Simulation summary

beta-pyrochlore CsOs2O6; rev-vdW-DF2; unit cell volume (Z = 8): 1058 Å³
Ti2CO in R3m, #160; PET-OMAD-S (machine-learned potential); volume of the unit cell (hexagonal axes): 117.1 Å³; number of formula units Z: 3; volume per atom: 9.761 Å³
InGa2Al3Sb6 in P3m1; r2SCAN; conventional cell volume (12 atoms): 362.0 Å³
TaVN2 in P-6m2, #187; PBE; unit cell volume: 39.53 Å³; number of formula units Z: 1
Mo4AuC2As in P-6m2; r2SCAN-L; unit-cell volume (Z = 1): 111.2 Å³
Bi2AsS2 in C2/m, #12; r2SCAN+rVV10; cell volume (Z = 4): 514.4 Å³
LaIr in Fm-3m, #225; PBE; unit-cell volume: 207.6 Å³; number of atoms in the cell: 8
pyrite-type CuS2; PBEsol; unit cell volume: 186.1 Å³; number of formula units Z: 4; volume per atom: 15.51 Å³
Zr4WGe3 in I4/mcm, #140; PET-OMat-S (machine-learned potential); cell volume: 594.6 Å³; number of formula units Z: 4
ScCoNi2B2 in Cccm, #66; MACE-MPA-0 (machine-learned potential); volume of the unit cell: 248.2 Å³; number of formula units Z: 4; volume per atom: 10.34 Å³
LaBr2Cl in Pm, #6; r2SCAN+D3(BJ)-ATM; volume of the unit cell (Z = 2): 236.2 Å³
YC in Cmcm, #63; LDA; cell volume (Z = 4): 122.0 Å³